1. Si$_{2}$AsH (Pnma, No. 62): r2SCAN+D4 density-of-states mass of the electrons 1.71 mₑ, electrons' least distance to the next band, among the states near their edge 0.00 eV, electron mass in the lightest direction 0.37 mₑ, electron mass in the heaviest direction 3.25 mₑ, electrons' distance to the next band at their edge 0.14 eV, density-of-states mass of the holes 1.36 mₑ